{"formula": "CsKFeBr₄", "sg": "P1̄, triclinic", "xc": "r2SCAN+U+rVV10 shifted to the HSE06 gap", "refractive index at 589 nm (at 49° from b)": 1.76, "refractive index at 589 nm (at 45° from b)": 1.77, "refractive index at 589 nm (at 50° from c)": 1.79}
{"formula": "Ba₂Mg₇H₁₈", "sg": "P1̄, triclinic", "xc": "r2SCAN shifted to the HSE06 gap", "refractive index at 589 nm (at 42° from c)": 1.97, "refractive index at 589 nm (at 48° from a)": 1.98, "refractive index at 589 nm (at 33° from b)": 1.98}